Calculated properties

## yavapaiite-type BaGeO8P2
DFT-PBEsol results
remark: without LO-TO splitting
highest optical phonon frequency at Γ: 1165 cm⁻¹

## Co2O4Pa [Imma]
r2SCAN+U results
formation enthalpy: -2.37 eV atom⁻¹

## BMn2Pd6 [Fm-3m]
DFT-r2SCAN results
average volume of manganese atoms by Bader partitioning: 11.7 Å^3
average volume of palladium atoms by Bader partitioning: 16.7 Å^3
average volume of boron atoms by Bader partitioning: 5.5 Å^3

## Hg3ZnTe4 [R3m], (11-20) surface, 6.8 Å film
DFT-HSE06 results
theoretical bandgap: 1.61 eV

## BaSn2Zn [Cmcm]
DFT-r2SCAN results
Im ε_inter at ħω = 3 eV: 17
Im ε_inter at ħω = 5 eV: 5.6

## GaHf2Pd2Sb [I-42d]
DFT-r2SCAN results
highest longitudinal-optic (LO) polar mode frequency: 214 cm⁻¹

## Pm-3m Na3OCl(110) on Pnma GeSe(001)
r2SCAN+rVV10 results
work of separation W_sep: 0.666 J/m^2
closest atomic contact across the interface: 1.78 Å
interfacial dipole: -2.30 eV

## MoO3 [P6_3], (10-10)-plane biaxial strain: -1.2%
DFT-PBEsol results
lowest zone-center optical phonon frequency (negative if imaginary): 155.9 cm⁻¹
mean electronic dielectric constant ε∞: 6.746
static refractive index n(0) averaged over directions: 2.597
experiment: unstrained MoO3 (Pnma): electronic permittivity = 5.7, refractive index = 2.3

## Ga2Si2Sr3 [Immm]
DFT-r2SCAN results
bulk elastic modulus: 47 GPa

## C15H9BrCl2O [P2_1]
r2SCAN+rVV10 results
Vzz at the O nucleus: -17.7 ×10²¹ V/m²
η of the EFG at O: 0.21
size of the O NMR quadrupolar coupling CQ: 11.0 MHz
highest O NQR frequency: 3.26 MHz
Vzz at the Br nucleus: 74.8 ×10²¹ V/m²
η of the EFG at Br: 0.14

## CaPd3 [Pm-3m]
DFT-r2SCAN results
D_calc: 8.74 g/cm³
formation energy with respect to competing phases: 49 meV atom⁻¹
E_coh per atom: 4.12 eV atom⁻¹
N(EF): 0.72 per eV per atom

## BaSb [Pbca]
r2SCAN+rVV10 results
mean atoms-in-molecules (AIM) charge on Ba: 1.28 e
mean atoms-in-molecules (AIM) charge on Sb: -1.28 e